DFT results

Ag3Rh (Pm-3m) by DFT (PBE) (remark: doubtful: it includes the strain energy of another functional's geometry) -> enthalpy of mixing ΔH_mix with respect to pure Fm-3m rhodium and Fm-3m silver 227.6 meV atom⁻¹